First-principles data

r2SCAN run on Ti₃TaC₄ (#65) finished: mean Bader effective charge QB of Ti = 1.79 e, mean Bader effective charge QB of Ta = 2.07 e, mean Bader effective charge QB of C = -1.86 e
B3LYP run on CuAl₃P₂Se₂ (#115) finished: calculated lowest direct band-gap energy E_dir = 2.539 eV